BaAsO3 in P1 was studied in r2SCAN meta-GGA, where its shear modulus G equals 15.6 GPa, its Young modulus equals 39.4 GPa, its Poisson's ratio ν equals 0.26, its calculated density equals 4.67 g/cc, its bulk modulus of elasticity equals 22.9 GPa and its elastic anisotropy (universal index) equals 4.0.
Within r2SCAN meta-GGA, Sr₂NiPdAs₄ in Amm2 is found to have a shear modulus G of 32.5 GPa, a Young modulus of 85.5 GPa, a Poisson's ratio ν of 0.32, a calculated density of 6.30 g/cc, a bulk modulus of elasticity of 76.7 GPa and an elastic anisotropy (universal index) of 0.31.